Simulation summary

crystal & space group & method & unit-cell volume (8 atoms) [Å³] \\
\hline
SrO & P63mc & rigid-ion Morse (force field) & 183.1 \\